Calculated properties

With r²SCAN, we obtain for NbS (space group #62) a mean Bader charge (Nb) of 1.26 e and a mean Bader charge (S) of -1.26 e.
Calculations on Mg6ZnCoO8 (space group #123) with r²SCAN+U yield a mean Bader charge (Mg) of 1.75 e, a mean Bader charge (Zn) of 1.30 e, a mean Bader charge (Co) of 1.32 e and a mean Bader charge (O) of -1.64 e.